Calculated properties

crystal  space group  theory  result
NbMo  Pm-3m  PBE  unit cell volume 33.63 Å³; number of formula units Z 1
Lu3KO5  Cmcm  PBE  volume of the unit cell 535.3 Å³; number of atoms in the cell 36
Sc2VNiO6  P21/c  r²SCAN  unit cell volume (20 atoms) 201.5 Å³; volume per atom 10.07 Å³
AgCoSc2  P4/mmm  LDA  unit cell volume (Z = 1) 65.08 Å³; volume per atom 16.27 Å³
C21H30AuF6Sb  R3  r2SCAN+rVV10  unit-cell volume (hexagonal axes, 177 atoms) 1517 Å³; volume per atom 8.570 Å³
Ti8O11  C2/m  r2SCAN+U  unit cell volume (38 atoms) 424.1 Å³
Al2PtRh  P4/mmm  MACE-MPA-0 (machine-learned potential)  unit-cell volume (Z = 1) 56.48 Å³
Hf4CaO9  P-1  r²SCAN  unit cell volume (Z = 2) 331.2 Å³
Ir3CuN  Pm-3m  HSE06  volume of the conventional unit cell (Z = 1) 63.96 Å³
Ti2NbHfO8  Pmmm  MACE-MPA-0 (machine-learned potential)  unit cell volume 140.1 Å³; number of formula units Z 1; volume per atom 11.68 Å³
Bi5Sn2In5  C2/m  r2SCAN+rVV10  unit cell volume 691.9 Å³; number of formula units Z 2
Pt2CaP2  I4/mmm  optB88-vdW  unit-cell volume (Z = 2) 175.9 Å³; volume per atom 17.59 Å³
Li2SeO4  P21/c  SevenNet-0 (machine-learned potential)  cell volume 383.8 Å³; number of atoms in the cell 28
SnHgPbMgTe4  P2/m  PBEsol  cell volume (8 atoms) 235.3 Å³
Tl4SiS4  Cc  r2SCAN+rVV10  unit cell volume (36 atoms) 973.1 Å³; volume per atom 27.03 Å³
Mo2NbN3  P-3m1  PBEsol  unit cell volume (6 atoms) 60.39 Å³